Computed values

Within r2SCAN meta-GGA, TeO$_{3}$ (tellurium(VI) oxide) (Pnma) is found to have a volume of the conventional unit cell (16 atoms) of 187.5 Å³. Within r2SCAN+D3(BJ)-ATM, the Hf-Ti-In compound Hf$_{5}$TiIn$_{2}$ (C222) is found to have a unit cell volume of 335.6 Å³, a number of formula units Z of 2 and a volume per atom of 20.98 Å³. yttrium aluminum nitride (YAl$_{5}$N$_{6}$) (P$\bar{3}$m1) was studied in r2SCAN meta-GGA, where its unit cell volume (Z = 1) equals 110.8 Å³ and its volume per atom equals 9.235 Å³. Within r2SCAN+U, copper tin fluoride (Cu$_{3}$SnF$_{8}$) (C222) is found to have a unit cell volume of 351.8 Å³, a number of formula units Z of 2 and a volume per atom of 14.66 Å³. CaMgHg2Zn3S7 (Cm) was studied in DFT (PBEsol), where its unit cell volume equals 635.8 Å³ and its number of formula units Z equals 2. Within SevenNet-l3i5+D3(BJ) (machine-learned potential), HfPdSi (Pnma) is found to have a unit-cell volume of 189.6 Å³, a number of atoms in the cell of 12 and a volume per atom of 15.80 Å³. Within r2SCAN meta-GGA, NaCaSbO4 (P21) is found to have a volume of the unit cell of 182.0 Å³ and a number of atoms in the cell of 14. Within PET-MAD-S 1.6 (machine-learned potential), tungsten chromium molybdenum oxide (W$_{2}$CrMoO$_{12}$) (Imm2) is found to have a conventional cell volume of 446.8 Å³, a number of atoms in the cell of 32 and a volume per atom of 13.96 Å³. Within r2SCAN meta-GGA, copper zinc arsenide (CuZnAs) (F$\bar{4}$3m) is found to have a unit cell volume of 191.2 Å³ and a number of atoms in the cell of 12. Within DFT-LDA, strontium niobium oxide (SrNbO$_{3}$) (P4/mbm) is found to have a cell volume (Z = 2) of 126.0 Å³. cubic double perovskite MnSr$_{2}$TeO$_{6}$ was studied in r2SCAN+U, where its conventional cell volume (Z = 4) equals 521.6 Å³. Within DFT (PBEsol), Co3NiSiGe (Pmn21) is found to have a cell volume V (12 atoms) of 129.5 Å³ and a volume per atom of 10.79 Å³. Within DFT (PBE), the La-Dy-Rh compound LaDyRh$_{2}$ (Fm$\bar{3}$m) is found to have a cell volume V of 347.5 Å³ and a number of formula units Z of 4. Nb4Ni (Fmmm) was studied in r2SCAN meta-GGA, where its unit cell volume equals 329.3 Å³, its number of formula units Z equals 4 and its volume per atom equals 16.46 Å³. the Li-In compound Li$_{3}$In$_{2}$ (R$\bar{3}$m) was studied in optB88-vdW, where its volume of the unit cell (hexagonal axes) equals 286.4 Å³ and its number of atoms in the cell equals 15. Within DFT (PBE), the Fe-Co-Mn-Ni compound Fe$_{4}$Co$_{6}$Mn$_{5}$Ni (Fmmm) (remark: doubtful) is found to have a unit cell volume of 707.2 Å³ and a number of formula units Z of 4. In$_{2}$Mg$_{3}$O$_{5}$F$_{2}$ (I4/mmm) was studied in DFT (PBEsol), where its unit cell volume equals 314.9 Å³ and its number of formula units Z equals 2. Within HSE06 hybrid DFT, the Li-Pt-In compound LiPtIn$_{2}$ (Fm$\bar{3}$m) is found to have a cell volume V of 278.5 Å³ and a number of atoms in the cell of 16. Ga$_{2}$In$_{4}$PNAs$_{4}$ (C222) was studied in SevenNet-0 (machine-learned potential), where its volume of the conventional unit cell equals 592.2 Å³, its number of formula units Z equals 2 and its volume per atom equals 24.67 Å³. the Sc-Ni-Zn compound Sc$_{3}$Ni$_{2}$Zn (P4/mmm) was studied in r2SCAN-L, where its volume of the unit cell (6 atoms) equals 99.53 Å³ and its volume per atom equals 16.59 Å³. Within r2SCAN+rVV10, Cs4OF (C2/m) is found to have a unit cell volume of 537.6 Å³ and a number of formula units Z of 2. Within r2SCAN meta-GGA, indium tin sulfide (InSn$_{2}$S$_{3}$) (Immm) is found to have a cell volume (Z = 2) of 286.2 Å³ and a volume per atom of 23.85 Å³. SnLa$_{4}$PTe$_{2}$ (P2/m) was studied in r2SCAN meta-GGA, where its cell volume equals 265.9 Å³, its number of formula units Z equals 1 and its volume per atom equals 33.24 Å³. Within r2SCAN+rVV10, Ge$_{3}$Sc$_{2}$Se$_{3}$Te$_{3}$ (R3m) is found to have a unit cell volume (hexagonal axes) of 881.7 Å³ and a number of atoms in the cell of 33.